Simulation summary

Q: What does r2SCAN+rVV10 give for Pb₇Bi₄Se₁₃ (space group C2/m, no. 12)?
A: The energy above the hull (EAH) is 6 meV atom⁻¹, the atomisation energy per atom is 3.36 eV atom⁻¹, the density is 7.87 g/cm3 and the ΔH_f (incl. SOC) is -0.462 eV atom⁻¹.
Measurements on it find a density of 7.96 g/cm³ (monoclinic, single crystal, 298 K, X-ray density).

Q: What does DFT (r2SCAN) give for Hf₂InAl (space group P4/mmm, no. 123)?
A: The bulk modulus B is 111 GPa.

Task: estimate the DFT (r2SCAN) result for Au2Zn5 (space group C2/c).
Answer: computed E_g^SOC 0.00 eV

Task: estimate the DFT (r2SCAN) result for Ca₃Co₂Ge₄ (space group C2/m, no. 12).
Answer: Co 3d orbital occupancy per atom 7.9, barycentre of the filled part of the Co 3d band referenced to the Fermi energy -2.07 eV, Ge 4s orbital occupancy per atom 1.6, barycentre of the filled part of the Ge 4s band referenced to the Fermi energy -8.67 eV, Ge 4p orbital occupancy per atom 3.4 and barycentre of the filled part of the Ge 4p band referenced to the Fermi energy -2.71 eV

Q: What does DFT (r2SCAN) give for Ti₂(CN₂)N₂ (space group I4/mmm, no. 139)?
A: The formation energy per atom is -1.05 eV atom⁻¹.

Task: estimate the PET-OMat-S (machine-learned potential) result for the (010) surface of GeSi5 (space group P21/m) (7.7 Å film, hydrogen-capped).
Answer: surface energy referenced to the bulk and molecular H₂ 0.109 J m-2

Q: What does MACE-MPA-0 (machine-learned potential) give for Sn₈S₅SeTe₂ (space group P2/m, no. 10) (remark: without LO-TO splitting)?
A: The highest Γ-point phonon frequency is 213 1/cm.

Q: What does r2SCAN+rVV10 give for SrCaZnSb₂ (space group Cmc2₁, no. 36)?
A: The VB1–VB2 splitting is 0.07 eV.